Heusler SnVFe2 / DFT-r2SCAN / imaginary dielectric function ε2 (interband only) at 0.5 eV 35 / imaginary dielectric function ε2 (interband only) at 0.75 eV 32 / imaginary dielectric function ε2 (interband only) at 1 eV 34 / imaginary dielectric function ε2 (interband only) at 1.25 eV 28 / imaginary dielectric function ε2 (interband only) at 1.5 eV 27 / imaginary dielectric function ε2 (interband only) at 2 eV 25